AuPS2 (space group Pm, #6) | r²SCAN+rVV10 | Pugh's ratio B/G: 1.83 | P-wave velocity V_P: 3.15 km/s | transverse sound velocity: 1.77 km/s | Debye-averaged speed of sound: 1.97 km/s | characteristic Debye temperature Θ: 209 K | κ_min: 0.47 W/mK
Sr2Bi2O2S3 (space group C2/m, #12), N-for-S substitution, site 4i at 0.37 0 0.29 | HSE06 | (0/−1) acceptor level above the valence band: 0.34 eV | (0/−1) acceptor level below the conduction band: 1.74 eV
C32H26F10N2O4 (space group P-1, #2) | r²SCAN+rVV10 | V_zz(N): -6.59 ×10²¹ V/m² | N-site field-gradient asymmetry parameter: 0.32 | absolute value of eQV_zz/h at the nitrogen nucleus: 3.26 MHz | N NQR frequency ν_NQR (highest line): 2.71 MHz
CaP (space group P-62m) | r²SCAN | powder SHG coefficient: 2.29 pm/V | max. d_SHG (all polarizations parallel): 3.31 pm/V | Miller's delta: 0.009 pm/V
Mo2CrGe (space group P42/mmc) | r²SCAN | density of states at the Fermi level: 0.52 per eV per atom
La2Ir4GeP3 (space group P-4m2, #115) | r²SCAN | product of resistivity and electron mean free path along the least favourable axis: 37.7 ×10⁻¹⁶ Ω m²
Ba5Ga5As (space group P-6m2) | r²SCAN | solar absorptivity of the opaque material: 49 % | daylight transmission at 10 nm thickness: 27 % | hyperbolic window width: 0.00 eV | average imaginary part of the interband relative permittivity (800–2500 nm): 20
CaRuF6 (space group P312, #149) | r²SCAN shifted to the HSE06 gap | calculated optical absorption onset relative to E_g: 0.03 eV | photon energy hν at the 10 per micron onset of direct absorption: 6.30 eV | α at 589 nm (direct transitions only): 0.00 per μm | η_max of an ideal 0.5 μm thick solar cell (direct transitions only): 2.7 %